Task: estimate the r2SCAN+rVV10 result for AlOCl in Pca2₁ (temp. 300 K).
Answer: phonon frequency below which 50% of the heat is carried 260 cm⁻¹ and phonon frequency below which 90% of the heat is carried 415 cm⁻¹

Task: estimate the r²SCAN result for Cu3Sn in Cmcm (at 300 K).
Answer: phonon frequency below which 50% of the heat is carried 53 cm⁻¹ and phonon frequency below which 90% of the heat is carried 150 cm⁻¹

Task: estimate the r²SCAN result for Sr₃V₂O₃S₄ in P6₃ (temp. 300 K).
Answer: phonon frequency below which 50% of the heat is carried 35 cm⁻¹ and phonon frequency below which 90% of the heat is carried 166 cm⁻¹

Q: What does r²SCAN give for Tm2Ge2O7 in P41212 (at 600 K)?
A: The phonon frequency below which 50% of the heat is carried is 55 cm⁻¹ and the phonon frequency below which 90% of the heat is carried is 104 cm⁻¹.

Q: What does r²SCAN give for the platinum aluminum chromium oxide Pt₂AlCrO₈ in Immm (temp. 300 K)?
A: The phonon frequency below which 50% of the heat is carried is 101 cm⁻¹ and the phonon frequency below which 90% of the heat is carried is 220 cm⁻¹.

Q: What does r²SCAN give for ordered ZnSiAs₁.₅P₀.₅ in C2 (temp. 300 K)?
A: The phonon frequency below which 50% of the heat is carried is 48 cm⁻¹ and the phonon frequency below which 90% of the heat is carried is 93 cm⁻¹.

Q: What does r2SCAN+U give for Nd2Co(SO4)2(TeO3)2 in P-1 (at 300 K)?
A: The phonon frequency below which 50% of the heat is carried is 43 cm⁻¹.

Task: estimate the r2SCAN+rVV10 result for fibrous red P in P-1 (at 300 K).
Answer: phonon frequency below which 50% of the heat is carried 71 cm⁻¹ and phonon frequency below which 90% of the heat is carried 203 cm⁻¹

Task: estimate the r²SCAN result for the calcium tin oxide Ca₃Sn₂O₇ in Cmc2₁ (temp. 300 K).
Answer: phonon frequency below which 50% of the heat is carried 68 cm⁻¹ and phonon frequency below which 90% of the heat is carried 222 cm⁻¹

Q: What does r²SCAN give for LaAs₂P in Pm (temp. 600 K)?
A: The phonon frequency below which 50% of the heat is carried is 58 cm⁻¹ and the phonon frequency below which 90% of the heat is carried is 117 cm⁻¹.

Q: What does r²SCAN give for SrCuSi4O10 in P4/ncc (at 300 K)?
A: The phonon frequency below which 90% of the heat is carried is 510 cm⁻¹.

Q: What does r²SCAN give for the strontium bismuth rhodium oxide Sr₃BiRhO₆ in R-3c (temp. 600 K)?
A: The phonon frequency below which 50% of the heat is carried is 51 cm⁻¹ and the phonon frequency below which 90% of the heat is carried is 205 cm⁻¹.

Q: What does r²SCAN give for BaZn₂(AsO₄)₂ in R-3 (temp. 300 K)?
A: The phonon frequency below which 50% of the heat is carried is 51 cm⁻¹ and the phonon frequency below which 90% of the heat is carried is 190 cm⁻¹.

Task: estimate the r²SCAN result for Li₂TeO₄ in P4₁22 (temp. 600 K).
Answer: phonon frequency below which 50% of the heat is carried 53 cm⁻¹ and phonon frequency below which 90% of the heat is carried 124 cm⁻¹

Task: estimate the r²SCAN result for Zn2Ga2O5 in R3m (at 600 K).
Answer: phonon frequency below which 50% of the heat is carried 84 cm⁻¹ and phonon frequency below which 90% of the heat is carried 265 cm⁻¹

Task: estimate the r2SCAN+rVV10 result for the potassium neodymium telluride KNdTe₄ in P4/nbm (temp. 300 K).
Answer: phonon frequency below which 50% of the heat is carried 34 cm⁻¹ and phonon frequency below which 90% of the heat is carried 79 cm⁻¹

Q: What does r²SCAN give for ZnAlON in Pca2₁ (temp. 300 K)?
A: The phonon frequency below which 50% of the heat is carried is 66 cm⁻¹ and the phonon frequency below which 90% of the heat is carried is 161 cm⁻¹.

Task: estimate the r2SCAN+U result for the nickel tantalum oxide NiTaO₄ in I4₁md (temp. 600 K).
Answer: phonon frequency below which 50% of the heat is carried 66 cm⁻¹ and phonon frequency below which 90% of the heat is carried 263 cm⁻¹

Q: What does r2SCAN+rVV10 give for Ca4As2Te in Fd-3m (at 600 K)?
A: The phonon frequency below which 50% of the heat is carried is 38 cm⁻¹ and the phonon frequency below which 90% of the heat is carried is 107 cm⁻¹.

Task: estimate the r2SCAN+rVV10 result for RbBa₄Sb₃O in I4/mcm (temp. 300 K).
Answer: phonon frequency below which 50% of the heat is carried 30 cm⁻¹ and phonon frequency below which 90% of the heat is carried 107 cm⁻¹

Q: What does r²SCAN give for the strontium lutetium oxide Sr₃Lu₄O₉ in R3 (temp. 300 K)?
A: The phonon frequency below which 50% of the heat is carried is 50 cm⁻¹ and the phonon frequency below which 90% of the heat is carried is 114 cm⁻¹.

Task: estimate the r²SCAN result for CaSiTeO₆ in P312 (temp. 600 K).
Answer: phonon frequency below which 50% of the heat is carried 101 cm⁻¹ and phonon frequency below which 90% of the heat is carried 224 cm⁻¹

Task: estimate the r²SCAN result for the strontium mercury oxide SrHgO₂ in R-3m (temp. 300 K).
Answer: phonon frequency below which 50% of the heat is carried 38 cm⁻¹ and phonon frequency below which 90% of the heat is carried 117 cm⁻¹

Task: estimate the r²SCAN result for the magnesium scandium indium sulfide MgScInS₄ in Imma (temp. 600 K).
Answer: phonon frequency below which 50% of the heat is carried 46 cm⁻¹ and phonon frequency below which 90% of the heat is carried 125 cm⁻¹

Task: estimate the r²SCAN result for SrRh₂(P₂O₇)₂ in P-1 (temp. 300 K).
Answer: phonon frequency below which 50% of the heat is carried 58 cm⁻¹ and phonon frequency below which 90% of the heat is carried 236 cm⁻¹

Q: What does r2SCAN+U+rVV10 give for VO(OH)₂ in C2/c (temp. 600 K)?
A: The phonon frequency below which 50% of the heat is carried is 115 cm⁻¹ and the phonon frequency below which 90% of the heat is carried is 400 cm⁻¹.

Task: estimate the r²SCAN result for MgMnHfSe4 in Imma (at 300 K).
Answer: phonon frequency below which 50% of the heat is carried 28 cm⁻¹ and phonon frequency below which 90% of the heat is carried 84 cm⁻¹

Task: estimate the r2SCAN+rVV10 result for the strontium tin sulfide SrSnS₂ in P2₁/c (temp. 300 K).
Answer: phonon frequency below which 50% of the heat is carried 43 cm⁻¹ and phonon frequency below which 90% of the heat is carried 127 cm⁻¹

Task: estimate the r2SCAN+rVV10 result for CdI2-type HfTe₂ (temp. 600 K).
Answer: phonon frequency below which 50% of the heat is carried 37 cm⁻¹ and phonon frequency below which 90% of the heat is carried 101 cm⁻¹

Task: estimate the r²SCAN result for ordered Mg₀.₈Cd₀.₂S in I-4m2 (temp. 600 K).
Answer: phonon frequency below which 50% of the heat is carried 76 cm⁻¹ and phonon frequency below which 90% of the heat is carried 165 cm⁻¹

Q: What does r²SCAN give for the zinc sulfide ZnS in P3m1 (temp. 300 K)?
A: The phonon frequency below which 50% of the heat is carried is 61 cm⁻¹ and the phonon frequency below which 90% of the heat is carried is 112 cm⁻¹.

Task: estimate the r²SCAN result for NaNiIO₆ in P312 (temp. 300 K).
Answer: phonon frequency below which 50% of the heat is carried 91 cm⁻¹ and phonon frequency below which 90% of the heat is carried 191 cm⁻¹